First-principles data

Rb2HAsO4·6H2O (Cc) was studied in HSE, where its theoretical Eg (direct) equals 6.27 eV and its bandgap calculated with spin–orbit coupling (SOC) equals 6.20 eV.

Within SevenNet-0 (machine-learned potential), Sr2ScTaO6 (P4/mmm) is found to have a C44 of 62.84 GPa, a ν_VRH of 0.267, a speed of sound (longitudinal, polycrystalline) of 6.550 km/s, an isotropic aggregate VS of 3.692 km/s and a θD from the mean sound velocity of 511.6 K.

ZrAg3NaSe2S2 (Cmm2) was studied in vdW-DF-cx, where its theoretical Eg^dir equals 1.857 eV.

Holes in wurtz-kesterite copper zinc silicon sulfide was studied in r2SCAN + spin-orbit coupling, where its absolute Seebeck coefficient S(T = 600 K) at doping level N = 1e+18 cm⁻³ equals 718 uV/K, its absolute Seebeck coefficient S(T = 600 K) at doping level N = 1e+19 cm⁻³ equals 520 uV/K, its absolute Seebeck coefficient S(T = 600 K) at doping level N = 1e+20 cm⁻³ equals 326 uV/K and its absolute Seebeck coefficient S(T = 600 K) at doping level N = 1e+21 cm⁻³ equals 152 uV/K.

Sr2IrPt3Ge4 (P-4m2) was studied in r²SCAN, where its imaginary part of the interband dielectric function at 3 eV equals 7.1 and its imaginary part of the interband dielectric function at 5 eV equals 6.1.

Pd6Ni2Co (Fmmm) was studied in r2SCAN + spin-orbit coupling, where its μ₀M_spin equals 0.59 T.

ZnFe7 (I4/mmm) was studied in r2SCAN + spin-orbit coupling, where its magnetic hardness parameter √(K/(μ₀M_s²)) equals 0.18 and its μ₀M_spin equals 2.24 T.

Within HSE, Cs3TaS2Se2 (Fmm2) is found to have a first-shell S bond distance (max.) of 2.252 Å.